DFT results

SnS (P212121) was studied in DFT-PBEsol, where its conventional cell volume (16 atoms) equals 384.8 Å³.

Within DFT-r2SCAN, RbBeP (P63/mmc) is found to have a conventional cell volume (Z = 2) of 134.7 Å³.

Within PET-OMat-S (machine-learned potential), Be12Mn (I4/mmm) is found to have a volume of the unit cell of 210.3 Å³, a number of atoms in the cell of 26 and a volume per atom of 8.090 Å³.

Within PET-OMAD-S (machine-learned potential), RbVN2 (Fd-3m) is found to have a cell volume (Z = 8) of 556.6 Å³.

Within DFT-r2SCAN, La12Ni2Ir5 (C2/m) is found to have a conventional cell volume of 1108 Å³ and a number of formula units Z of 2.

Within DFT-r2SCAN, InGa2AsSb2 (I-4m2) is found to have a cell volume of 344.9 Å³ and a number of formula units Z of 2.

Within DFT-PBEsol, anti-rutile dititanium nitride is found to have a unit-cell volume (Z = 2) of 72.18 Å³ and a volume per atom of 12.03 Å³.

Within DFT-PBEsol, Ca3PtGa3Sn2 (P-62m) is found to have a cell volume V (9 atoms) of 197.3 Å³ and a volume per atom of 21.92 Å³.

Within HSE12s, rock-salt mercury selenide (Fm-3m) is found to have a unit cell volume of 187.9 Å³ and a number of formula units Z of 4.

Within rev-vdW-DF2, TlBiO2 (C2/c) is found to have a unit cell volume (16 atoms) of 343.5 Å³ and a volume per atom of 21.47 Å³.

MgS2 (Pa-3) was studied in PET-MAD-S 1.6 (machine-learned potential), where its cell volume (Z = 4) equals 228.4 Å³.

Within DFT-r2SCAN, Bi3Co3O11 (Pn-3) is found to have a cell volume (Z = 4) of 718.8 Å³ and a volume per atom of 10.57 Å³.

MoRu (P4/mmm) was studied in DFT (LDA), where its unit cell volume (Z = 1) equals 28.04 Å³.

Within DFT-PBEsol, Ta4Co3IrGe4 (R3m) is found to have a unit cell volume (hexagonal axes) of 593.7 Å³, a number of atoms in the cell of 36 and a volume per atom of 16.49 Å³.

ordered HgGe0.5Sn0.5Bi2 (I-4) was studied in DFT-PBEsol, where its cell volume V equals 577.3 Å³, its number of atoms in the cell equals 16 and its volume per atom equals 36.08 Å³.

BaMn2F6 (P-31m) was studied in DFT-PBEsol, where its conventional cell volume equals 147.1 Å³ and its number of formula units Z equals 1.

Pb2SeTe (P-4m2) was studied in PET-OMAD-S (machine-learned potential), where its volume of the unit cell equals 169.2 Å³ and its number of formula units Z equals 1.

In5GaP6 (P3m1) was studied in DFT (LDA), where its unit cell volume (12 atoms) equals 289.0 Å³.

fct iron platinum was studied in SCAN, where its cell volume V equals 26.93 Å³ and its number of atoms in the cell equals 2.

Within DFT-PBE, V3Ga2B4 (P-6m2) is found to have a unit cell volume (9 atoms) of 96.84 Å³.

GeSiC2 (R3m) was studied in r²SCAN+rVV10, where its unit cell volume (hexagonal axes) equals 289.3 Å³ and its number of formula units Z equals 6.

K2Cu9S6 (Pm) was studied in DFT-r2SCAN, where its unit cell volume equals 321.6 Å³, its number of atoms in the cell equals 17 and its volume per atom equals 18.92 Å³.

La11Au12SiBi16 (P1) was studied in HSEsol, where its unit-cell volume (Z = 1) equals 1072 Å³ and its volume per atom equals 26.80 Å³.

Within PET-OMat-S (machine-learned potential), Hf3Te2Se (R32) is found to have a unit cell volume (hexagonal axes, Z = 3) of 401.4 Å³.